| compound | symmetry | theory | result |
|---|---|---|---|
| Sc4InSnC2 | P-6m2 | DFT (PBEsol) | unit cell volume (Z = 1) 143.2 Å³; volume per atom 17.90 Å³ |
| Zr3SnB | Pm-3m | r2SCAN+rVV10 | unit cell volume 98.95 Å³; number of formula units Z 1 |
| PbHgS2 | P3m1 | MACE-MPA-0 (machine-learned potential) | unit cell volume 126.6 Å³; number of formula units Z 1 |
| Cu2HgSiSe2Te2 | Aem2 | PET-MAD-S 1.6 (machine-learned potential) | unit cell volume (32 atoms) 812.3 Å³ |